Simulation summary

| Crystal | Space group | Functional | Lattice vibrational entropy at 50 K [J/(mol K)] | Lattice vibrational entropy at 100 K [J/(mol K)] | Lattice vibrational entropy at 200 K [J/(mol K)] | Lattice vibrational entropy at 298 K [J/(mol K)] | Lattice vibrational entropy at 600 K [J/(mol K)] | Lattice vibrational entropy at 1000 K [J/(mol K)] |
|---|---|---|---|---|---|---|---|---|
| AuCrSnSe3 | #63 | DFT-r2SCAN | 40.2 | 99.6 | 186.0 | 242.4 | 344.4 | 420.6 |